Calculated properties

Compound & Space group & Method & Result \\
\hline
Pt₅AlP & #123 & r²SCAN & volume of the conventional unit cell (7 atoms) 104.6 Å³ \\
CaCoNi2B2 & P6/mmm & r²SCAN & volume of the conventional unit cell 194.8 Å³; number of formula units Z 3 \\
Ti₃Co₄ & #139 & PET-OMat-S (machine-learned potential) & volume of the conventional unit cell (14 atoms) 182.6 Å³; volume per atom 13.05 Å³ \\
Rb₃Li(O₂)₄ & #139 & HSE06 & volume of the conventional unit cell 431.3 Å³; number of formula units Z 2 \\
WNiPd & Cmcm & r²SCAN & volume of the conventional unit cell (Z = 4) 161.5 Å³; volume per atom 13.46 Å³ \\
Al5GaN6 & P4/mmm & LDA & volume of the conventional unit cell (12 atoms) 99.57 Å³; volume per atom 8.298 Å³ \\
CaB2F8 & P-3m1 & r2SCAN+rVV10 & volume of the conventional unit cell (11 atoms) 127.1 Å³ \\
TiSiN₂O & #4 & LDA+U & volume of the conventional unit cell (Z = 2) 138.4 Å³; volume per atom 13.84 Å³ \\
Zn₄SSe₂Te & #156 & GGA-PBEsol & volume of the conventional unit cell 183.1 Å³; number of formula units Z 1 \\
KBa₄Bi₃O & #140 & GGA-PBE & volume of the conventional unit cell (36 atoms) 1403 Å³ \\
C₈H₁₀FNO & #2 & r2SCAN+D3(BJ) & volume of the conventional unit cell (42 atoms) 351.6 Å³; volume per atom 8.371 Å³ \\
SnRu2O2Cl4 & C2/m & r²SCAN & volume of the conventional unit cell 343.8 Å³; number of atoms in the cell 18 \\
MnCo & Pm-3m & MEAM (force field) & volume of the conventional unit cell 22.77 Å³; number of atoms in the cell 2; volume per atom 11.38 Å³ \\
Ga3AlN2As2 & Pm & GGA-PBEsol & volume of the conventional unit cell 129.0 Å³; number of formula units Z 1 \\
VCl3 & R-3 & vdW-DF2 & volume of the conventional unit cell (hexagonal axes, 24 atoms) 582.5 Å³ \\
Eu₂Zn₅In & #63 & PBE+U & volume of the conventional unit cell (Z = 4) 726.1 Å³ \\